Cu3Ag (space group C2/m)
functional: r²SCAN
(ρλ)_max (worst transport axis): 8.75 ×10⁻¹⁶ Ω m²